Crystal & Symmetry & System & Theory & Remark & Result & experiment \\
\hline
orthorhombic IrGe(001)/cubic LuRh$_2$(100) & - & - & r2SCAN+rVV10 & - & work of interfacial separation 3.45 J/m2; shortest nearest-neighbour distance across the interface 2.34 Å; ΔΦ (IrGe relative to LuRh$_2$) 1.31 eV & - \\
CeY$_2$PuO$_8$ & Pmmm & - & r2SCAN meta-GGA & - & magnitude of m$_s$(Pu) with SOC 2.01 Bohr magnetons & - \\
NbW$_2$ & Fmmm & - & r2SCAN meta-GGA & - & incompressibility 267 GPa & - \\
Sc$_2$FeIn$_8$ & P4/mmm & - & r2SCAN with spin–orbit coupling & - & m$_{orb}$(Fe) for M ∥ c 0.073 Bohr magnetons; orbital moment μ$_L$ of Fe for spins parallel to the a axis 0.079 Bohr magnetons & - \\
α-silver antimony disulfide & C2/c & point defect Sb$_{\mathrm{i}}$, at the chemical potential limit most favorable to the defect & r2SCAN with HSE06 band edges & further charges may be stable & E$_{form}$ (E$_F$ at midgap) 2.00 eV & - \\
RbNaSn$_2$As$_2$ & P3m1 & - & r2SCAN+rVV10 & - & NN Sn–As separation 2.71 Å; NN Na–As separation 3.03 Å; NN Rb–As separation 3.39 Å & - \\
Pd8ZnAl2 & Immm & - & r2SCAN meta-GGA & - & NN Pd–Al separation 2.56 Å; NN Pd–Zn separation 2.62 Å & - \\
NaBeAs & P6$_3$/mmc & - & DFT (PBEsol) & - & E$_{form}$ -0.37 eV atom⁻¹ & - \\
Rb$_2$AgEuF$_6$ & P$\bar{1}$ & - & r2SCAN meta-GGA & - & per-atom electron population of the occupied Eu(4f) states 6.2; centre of gravity of the occupied Eu 4f states with respect to the top of the valence band -1.11 eV; per-atom electron population of the occupied F(2p) states 5.6; centre of gravity of the occupied F 2p states with respect to the top of the valence band -3.71 eV & - \\
zincblende cadmium monosulfide & - & - & r2SCAN meta-GGA & - & electron effective mass 0.17 m_0 & CdS (phase not stated): electron mass = 0.21 m_e (weighted average over directions) \\
RbBiCuCl$_6$ & C2 & - & r2SCAN+rVV10 & - & magnitude of m$_s$(Cu) with SOC 0.59 Bohr magnetons; net spin moment with SOC 1.00 μB per formula unit & - \\
C$_4$H$_4$CuN$_3$O$_3$ & Pnma & - & r2SCAN+rVV10 & - & elastic constant C$_{11}$ 20.6 GPa; elastic constant C$_{12}$ 10.2 GPa; elastic constant C$_{13}$ 11.6 GPa; elastic constant C$_{22}$ 192 GPa; elastic constant C$_{23}$ 11.1 GPa; elastic constant C$_{33}$ 20.7 GPa & - \\